Computed values

compound	space group	theory	result
Tl₂SeI₂Br₄	I4/m	r2SCAN+rVV10	volume of the unit cell 588.2 Å³; number of formula units Z 2
ZnSi₃C₂N₂	Pmn2₁	r2SCANh	cell volume 162.7 Å³; number of atoms in the cell 16
La₂PbS₄	I-42d	PET-MAD-S 1.6+D3(BJ) (machine-learned potential)	volume of the conventional unit cell (28 atoms) 673.2 Å³; volume per atom 24.04 Å³
SiS2-type beryllium bromide	-	PBEsol+D3	unit-cell volume 301.3 Å³; number of formula units Z 4
TaRh₂Zn	Fm-3m	r2SCAN	unit-cell volume (16 atoms) 233.3 Å³
BaCrRuH7	P42/mmc	r2SCAN	unit cell volume 223.6 Å³; number of formula units Z 2
Y3ThH6	R-3m	r2SCANh	unit cell volume (hexagonal axes) 837.0 Å³; number of atoms in the cell 60; volume per atom 13.95 Å³
Ba4SiGe3	Cm	MACE-MPA-0 (machine-learned potential)	unit-cell volume 530.9 Å³; number of formula units Z 2